Calculations on Au2AgV in P4/mmm, tetragonal with r²SCAN yield a ΔEf of -0.1 eV/atom.

With r2SCAN+rVV10, we obtain for Sr6CuSb2 in P-62m a compression modulus of 29 GPa.

With r²SCAN, we obtain for FeV11B8 in P2/m, monoclinic a V 3d contribution to N(EF) in states per eV per V atom of 0.51, a Fe 3d contribution to N(EF) in states per eV per Fe atom of 0.52 and a B 2p contribution to N(EF) in states per eV per B atom of 0.063.

With r2SCAN+rVV10, we obtain for ScPbKBr6 in P-31c, trigonal a Vzz at the K nucleus of 0.11 ×10²¹ V/m², a ηQ(K) of 0.00, a magnitude of e²qQ/h at the K site of 0.161 MHz, a K NQR frequency ν_NQR (highest line) of 0.080 MHz, a Vzz at the Pb nucleus of 4.85 ×10²¹ V/m² and a ηQ(Pb) of 0.00.

Calculations on NiPdSi2 in Pmc21 with r²SCAN yield an average interband contribution to Im(ε) in the 800–2500 nm range of 22.

Calculations on electrons in Mg6Bi2PN in Fm-3m with r2SCAN + spin-orbit coupling (remark: The undoped crystal's own electrons and holes change the coefficient by 10 μV/K or more up to 10¹⁸ per cm³ at 900 K, and the second set's often at heavier doping and lower temperature too. Those values hang on the gap, and on giving electrons and holes the same relaxation time. r2SCAN usually makes a gap too narrow. HSE06 gives these bands a gap of 0.61 eV) yield a peak thermoelectric power factor per relaxation time at 300 K of 8.0 ×10¹⁰ W/(m K² s), a peak thermoelectric power factor per relaxation time at 600 K of 28 ×10¹⁰ W/(m K² s) and a peak thermoelectric power factor per relaxation time at 900 K of 55 ×10¹⁰ W/(m K² s).

With r2SCAN+rVV10, we obtain for Zn8Cd14Ag22S9 in P-4m2, tetragonal a density ρ of 7.87 g/cm^3, a formation energy with respect to competing phases of 38 meV/atom, a cohesion energy of 2.77 eV/atom and a DOS(EF) of 0.18 per eV per atom.

With r2SCAN+rVV10, we obtain for LaCa6Te8 in Fm-3m, cubic a Fermi-level density of states of 0.51 per eV per atom.

With PET-OMat-S (machine-learned potential), we obtain for CrRb2Cl4 in I4/mmm, tetragonal a softest optical mode frequency at q = 0 (negative if unstable) of 50.46 cm⁻¹.

With r2SCAN+U+rVV10, we obtain for K2CoI4 in P21/m a size of the spin moment per cobalt atom with spin-orbit interaction included of 2.58 μ_B.

Calculations on AlCu2BS4 in I-4, tetragonal with DD-r2SCANH with spin-orbit coupling yield a computed energy band gap of 3.1 eV.

With r²SCAN, we obtain for Pt6UY in P4/mmm, tetragonal a ηQ(Y) of 0.00.

With r²SCAN, we obtain for AlGaZr4C2 in P-6m2, hexagonal an average interband contribution to Im(ε) in the 800–2500 nm range of 20.

Calculations on Pu2Tl3LiS6 in C2/m, monoclinic with r2SCAN+rVV10 yield an E_hull of 18 meV/atom, a cohesion energy of 4.15 eV/atom, a density ρ of 7.15 g/cm^3 and a ΔHf (incl. SOC) of -1.246 eV/atom.

With r2SCAN with HSE06 band edges, we obtain for N on O's site in rhombohedral YOF in R-3m (in the growth that favours it most) a defect formation energy ΔHD,q (q = 0, EF = EV) of 2.27 eV and a defect formation energy ΔHD,q (q = -1, EF = EV) of 4.78 eV.

Calculations on VGaO4 in C2/m, monoclinic (keeping the GaNbO4 lattice) with PBEsol yield a directional harmonic mean hole mass ⟨1/mh*⟩⁻¹ of 2.459 m_e.

With r2SCAN and r2SCAN+rVV10, we obtain for BeHgTe2 in Cm, monoclinic a high-frequency dielectric constant of 9.54, an ionic dielectric constant of 4.95, an optical index n of 3.09, a birefringence δ of 0.168, an optical reflectivity at photon energies below Eg of 0.261 and an electronic polarizability of 19.7 Å³ per formula unit.

Calculations on CdC2O4 in P2_1/c, monoclinic with r²SCAN yield a ΔEf of -1.3 eV/atom.

Calculations on MnN2Cl2 in C2/m, monoclinic with r2SCAN+rVV10 yield a ΔEf of -1.0 eV/atom.

Calculations on InNi5BaP2 in P4/mmm, tetragonal with r²SCAN yield a volume per atom of 16 Å³/atom.

In the lab, unstrained HfB2 (P6/mmm) shows a density of 11.2 g/cm³ (ceramic, bulk density). In the lab, unstrained HfB2 (hexagonal, P6/mmm) shows a = 3.141 Å. Calculations on hexagonal HfB2 (+3% uniaxial strain parallel to [1-100]) with r²SCAN yield an a of 3.203 Å, a lattice constant c of 3.452 Å, a density ρ of 11.01 g/cm^3, a mean NN distance of 2.047 Å, a minimum first-shell coordination distance d_min of B of 1.815 Å and a maximum first-shell B–neighbour separation r_max of 1.874 Å.

With r2SCAN+rVV10, we obtain for monoclinic Ni3Sn4(001)/cubic BaO(100) (remark: this method failed a lab check: work of separation) a work of interfacial separation of 0.78 J/m2.

With r2SCAN+rVV10, we obtain for monoclinic AlNbO4(20-1)/cubic Si(110), fit 3 a work of interfacial separation of 0.647 J/m2, a minimum distance across the interface d_min of 1.74 Å and an interfacial dipole energy of -0.766 eV.

Calculations on Nd_{Sc} in Sc2TeO6 in P4_2/mnm, tetragonal with r2SCAN with HSE06 band edges yield a zero-phonon line (ZPL) for hole capture at q = -2 of 3.17 eV, a Franck–Condon relaxation energy on hole trapping by the -2 charge state of 0.86 eV, an average phonon energy ⟨ħω⟩ for hole trapping at a defect of charge -2 of 75 meV, a lower bound on the HR factor for hole capture at charge -2 of 11.5, a crossing-point barrier for nonradiative multiphonon hole capture by the center in charge state -2 of 1.55 eV and a luminescence peak if a centre of charge -2 captures a hole radiatively of 2.31 eV.